At the DFT (r2SCAN) level, Cu3Au2Al [Cmmm, no. 65] shows an interband ε2 (0.5 eV) of 106, an interband ε2 (0.75 eV) of 45, an interband ε2 (1 eV) of 25, an interband ε2 (1.25 eV) of 22, an interband ε2 (1.5 eV) of 13 and an interband ε2 (2 eV) of 5.4.

At the DFT (r2SCAN) level, the (3 1 1) surface of Rb2PtCd [Cmcm, no. 63] shows a work function of 2.13 eV.